r2SCAN+D3(BJ) run on VMoSe3Te [#156], in the unit cell of TaMoSe3Te finished: magnetic moment per atom = 0.2 Bohr magnetons per atom
r2SCAN+U run on La2MoO5 [#83] finished: elastic modulus c16 = 12.2 GPa
DFT-r2SCAN run on MnFeGa [#194] finished: formation energy = -0.1 eV per atom
r2SCAN+U run on Sr2CrOsO6 [R-3], at 600 K finished: frequency ω at which the normalized cumulative κL of 100 nm grains reaches 50% = 106 cm-1, frequency ω at which the normalized cumulative κL of 100 nm grains reaches 90% = 347 cm-1
r2SCAN+rVV10 run on BaPtTe [#187] finished: density of states at the Fermi level with spin-orbit coupling = 0.06 per eV per atom
DFT-r2SCAN run on AgMgAlF6(10-10) [#163], outermost layer a half layer of Ag, subsurface 2 F, from the bulk band edges finished: surface ionisation energy = 5.9 eV
DD-RSH-CAM run on LaHPo [#187], V_Po center (remark: further charges may be stable) finished: (+/2+) thermodynamic transition level above the valence band edge = 1.00 eV, (+/2+) thermodynamic transition level below the conduction band edge = 1.31 eV, (0/+) thermodynamic transition level above the valence band edge = 1.72 eV, (0/+) thermodynamic transition level below the conduction band edge = 0.59 eV
DFT-r2SCAN run on Sr2Zn3Sn5 [#72] finished: average atomic basin volume of strontium from Bader analysis = 21.5 Å^3, average atomic basin volume of zinc from Bader analysis = 20.2 Å^3, average atomic basin volume of tin from Bader analysis = 31.5 Å^3
DFT-r2SCAN run on GeIrTe [Pbca] finished: volume = 20 A^3/atom
DFT-r2SCAN run on Hf3Sn [Pm-3m] finished: electric field gradient (EFG) Vzz at hafnium nuclei = -25.7 ×10²¹ V/m², EFG asymmetry (Hf) = 0.00, modulus of the hafnium nuclear quadrupole coupling e²Qq/h = 2094 MHz, frequency of the uppermost Hf NQR line = 449 MHz, electric field gradient (EFG) Vzz at tin nuclei = 0.00 ×10²¹ V/m²
r2SCAN+U run on SrCoF6 [C2/m] finished: splitting between the top valence band and the next same-spin band = 0.21 eV
DFT-r2SCAN run on Ba2IrO3 [Immm] finished: minimum Ir–O interatomic distance = 1.94 Å, minimum Ba–O interatomic distance = 2.65 Å